Within r2SCAN+rVV10, the (010) face of Cd30SnSe21S11 [Cm] (remark: perhaps lowered by a distortion) is found to have a surface energy of 0.7 J/m2.

Within DFT-r2SCAN, the (112) face of intermetallic Ti2CrGa5 [P4/mmm] is found to have a surface energy of 1.1 J/m2.